First-principles data

monoclinic LiCm₂IrO₆ (P2₁/c) by r2SCAN → formation energy per atom including spin-orbit coupling -2.462 eV per atom